First-principles data

Task: estimate the r²SCAN+rVV10 result for NbNi₂Te₃ (P2₁/m, #11).
Answer: E_hull 0.0 meV per atom, cohesive energy (E_coh) 4.44 eV per atom, density of states at the Fermi level 0.42 per eV per atom, unrenormalised electronic heat capacity coefficient 5.94 mJ/(mol K²), mass density 7.20 g/cm^3 and ΔHf (incl. SOC) -0.415 eV per atom

Q: What does r2SCAN meta-GGA give for Ba2InSn8 (P-1)?
A: The E_hull is 97 meV per atom, the cohesive energy (E_coh) is 3.25 eV per atom, the density of states at the Fermi level is 0.34 per eV per atom, the unrenormalised electronic heat capacity coefficient is 8.8 mJ/(mol K²), the mass density is 6.34 g/cm^3 and the ΔHf (incl. SOC) is -0.294 eV per atom.

Task: estimate the r²SCAN+rVV10 result for Sr₂RhSi (R3m, #160).
Answer: E_hull 54 meV per atom, cohesive energy (E_coh) 4.20 eV per atom, density of states at the Fermi level 0.80 per eV per atom, unrenormalised electronic heat capacity coefficient 7.52 mJ/(mol K²) and mass density 4.08 g/cm^3

Task: estimate the r2SCAN meta-GGA result for In₈Sn (I4/mmm, #139).
Answer: cohesive energy (E_coh) 2.48 eV per atom, density of states at the Fermi level 0.38 per eV per atom, unrenormalised electronic heat capacity coefficient 8.01 mJ/(mol K²), mass density 7.25 g/cm^3 and ΔHf (incl. SOC) 0.020 eV per atom

Task: estimate the r2SCAN meta-GGA result for Li₃Cu₂PtO₆ (C2/m, #12).
Answer: E_hull 42 meV per atom, cohesive energy (E_coh) 4.20 eV per atom, density of states at the Fermi level 0.35 per eV per atom, unrenormalised electronic heat capacity coefficient 9.8 mJ/(mol K²), mass density 6.65 g/cm^3 and ΔHf (incl. SOC) -1.268 eV per atom

Q: What does r2SCAN meta-GGA give for Ba₇Ti₂Nb₄O₂₁ (R3̄m, #166)?
A: The phonon entropy at 50 K is 61 J/(mol K), the phonon entropy at 100 K is 218 J/(mol K), the phonon entropy at 200 K is 527 J/(mol K), the phonon entropy at 298 K is 779 J/(mol K), the phonon entropy at 600 K is 1302 J/(mol K) and the phonon entropy at 1000 K is 1717 J/(mol K).

Task: estimate the r²SCAN+rVV10 result for FePd₂Te₆ (C2/m, #12).
Answer: E_hull 30 meV per atom, cohesive energy (E_coh) 3.44 eV per atom, density of states at the Fermi level 0.50 per eV per atom, unrenormalised electronic heat capacity coefficient 10.71 mJ/(mol K²), mass density 7.77 g/cm^3 and ΔHf (incl. SOC) -0.234 eV per atom

Q: What does r2SCAN meta-GGA give for LaCu₆P₂ (P4/mmm, #123)?
A: The E_hull is 28 meV per atom, the cohesive energy (E_coh) is 4.23 eV per atom, the density of states at the Fermi level is 0.37 per eV per atom, the unrenormalised electronic heat capacity coefficient is 7.83 mJ/(mol K²) and the mass density is 7.34 g/cm^3.

Task: estimate the PBEsol+DMFT result for Hf₃ZrTi₂N₆ (P6̄m2, #187).
Answer: electronic specific heat coefficient Cel/T 7.36 mJ/(mol K²)

Task: estimate the r²SCAN, harmonic result for Na₄Li₇Cu₃SnTe₉ (C222₁, #20).
Answer: ratio of upper to lower edge energy of the lowest-energy phonon gap with the r2SCAN meta-GGA (taken as 1 if gapless) 1.08, zero-point energy EZP from r2SCAN phonons 29.6 meV per atom and lattice vibrational entropy (r2SCAN, T = 298 K) 917 J/(mol K)

Q: What does r2SCAN meta-GGA give for Zr3Rh2Pd (Cmmm)?
A: The E_hull is 86 meV per atom, the cohesive energy (E_coh) is 6.06 eV per atom, the density of states at the Fermi level is 0.96 per eV per atom, the unrenormalised electronic heat capacity coefficient is 13.56 mJ/(mol K²) and the mass density is 9.03 g/cm^3.

Task: estimate the PBEsol+DMFT result for Ni3O (P6322).
Answer: electronic specific heat coefficient Cel/T 39.832 mJ/(mol K²)

Task: estimate the r2SCAN meta-GGA result for RuRhZnSb (F-43m).
Answer: E_hull 99 meV per atom, cohesive energy (E_coh) 4.20 eV per atom, density of states at the Fermi level 0.44 per eV per atom, unrenormalised electronic heat capacity coefficient 4.16 mJ/(mol K²), mass density 10.85 g/cm^3 and ΔHf (incl. SOC) -0.254 eV per atom

Q: What does PBEsol+DMFT give for Pd₂Si₃ (P6₃/mmc, #194) (+2.4% uniaxial strain parallel to [0001])?
A: The electronic specific heat coefficient Cel/T is 3.485 mJ/(mol K²).

Task: estimate the r2SCAN meta-GGA result for SrAgAu (P6̄m2, #187).
Answer: E_hull 17 meV per atom, cohesive energy (E_coh) 3.25 eV per atom, density of states at the Fermi level 0.32 per eV per atom, unrenormalised electronic heat capacity coefficient 2.25 mJ/(mol K²), mass density 8.39 g/cm^3 and ΔHf (incl. SOC) -0.554 eV per atom

Task: estimate the PBEsol+DMFT result for Ti2Au3Ag (P4mm).
Answer: electronic specific heat coefficient Cel/T 14.718 mJ/(mol K²)